{"formula": "ZrHfC", "sg": "R3m", "xc": "DFT (r2SCAN)", "bulk resistivity at room temperature [μΩ-cm]": 30}
{"formula": "Rb", "sg": "Im-3m", "experimental value": "resistivity = 12.5 μΩ cm (DC)", "xc": "DFT (PBEsol)", "bulk resistivity at room temperature [μΩ-cm]": 14}